Simulation summary

formula & space group & case & functional & Sommerfeld coefficient γ [mJ/(mol K²)] \\
\hline
ordered Co$_2$Ge$_{0.5}$Si$_{0.5}$ & P4/mmm & on the lattice of Pt4GeSi & PBEsol+DMFT & 34.44 \\
Co$_4$Ni$_4$N & I4/mmm & - & PBEsol+DMFT & 137.61 \\
WC-type RuB & - & - & PBEsol+DMFT & 1.362 \\
ScCoGeC & Pmc21 & - & PBEsol+DMFT & 6.024 \\
MgTi & P4/nmm & (101)-oriented surface, 8.2 Å film & PBEsol+DMFT & 7.588 \\
alpha-TiAu & - & - & PBEsol+DMFT & 2.944 \\
ordered Hf$_{0.5}$Ti$_{0.5}$Si & Pmn2$_1$ & - & PBEsol+DMFT & 1.268 \\
SrNiAuCd & R3m & - & PBEsol+DMFT & 5.632 \\
MgCu$_5$S$_5$Se & P3m1 & -0.75% biaxial strain in the (0001) plane & PBEsol+DMFT & 20.16 \\
La$_3$Ru$_2$Ge$_3$ & C2/m & - & PBEsol+DMFT & 11.840 \\
PtSnV$_2$Se$_8$ & C2/m & - & PBEsol+DMFT & 63.96 \\
Ta$_2$Nb$_2$GeSi & P4mm & - & PBEsol+DMFT & 7.380 \\
Mg$_2$HfTiP$_3$N & C2/m & - & PBEsol+DMFT & 2.416 \\
MgFe6Ge4 & - & (0001) film, about 13 Å thick (on the ordered crystal's own axes), with Si for the outermost Ge & PBEsol+DMFT & 214.1 \\
TiO & P$\bar{6}$2m & -2.4% biaxial strain in the (10-10) plane & PBEsol+DMFT & 0.552 \\
TiIn & - & (001)-oriented slab, about 10 Å thick ({10-10} on the underlying hexagonal axes), with Cd for the outermost In & PBEsol+DMFT & 12.372 \\
CaCuO2 & P4/mmm & +1.5% uniaxial strain along [110] & PBEsol+DMFT & 3.940 \\
HfTiBS & P-3m1 & - & PBEsol+DMFT & 4.908 \\
HfNbInC & P-3m1 & - & PBEsol+DMFT & 2.292 \\
Mg$_2$Sc$_2$Co & I4/mmm & at 8 GPa & PBEsol+DMFT & 11.600 \\
Ir$_2$CoNi & - & (100)-oriented slab, about 7 Å thick & PBEsol+DMFT & 34.784 \\
TiZrTa$_2$N$_4$ & Pmm2 & - & PBEsol+DMFT & 6.448 \\
CoPtCu$_5$ & R3m & +1.2% biaxial strain in the (0001) plane & PBEsol+DMFT & 52.794 \\
In$_2$FeRuGa$_2$ & Amm2 & - & PBEsol+DMFT & 24.828 \\